Computed values

formula, space group, functional, result
CsNpBS4, "P2_1/m, #11", r²SCAN shifted to the HSE06 gap, calculated offset of the absorption onset above the band gap 0.00 eV; direct absorption onset at α = 10 μm⁻¹ 1.70 eV; direct optical absorption coefficient α at λ = 589 nm 7.2 per μm; theoretical maximum power conversion efficiency of a 0.5 μm thick solar cell from direct absorption 30.1 %
VMn2Ir, Fm-3m, r2SCAN, PDOS(E_F) of vanadium 3d orbitals per eV per atom of V 0.36; PDOS(E_F) of manganese 3d orbitals per eV per atom of Mn 0.34; PDOS(E_F) of iridium 5d orbitals per eV per atom of Ir 0.51